Calculated properties

Crystal & Symmetry & Theory & Bulk modulus [GPa] \\
\hline
Sc2Si & Pnma & r2SCAN+rVV10 & 86 \\
YScV2O8 & I-4m2 & PET-OMAD-S (machine-learned potential) & 141 \\
Co3Pt2PdNi2 & Pmmm & SevenNet-0 (machine-learned potential) & 190 \\
MoNa3N3 & Cc & r2SCAN & 58 \\
La2Ru2Si & C2/c & r2SCAN & 89 \\
AlCoFe4Si4 & R3m & PBEsol & 247 \\
Al3IrHf2 & P63/mmc & PBEsol & 161 \\
Pd2Al3O7 & P3 & r2SCAN & 207 \\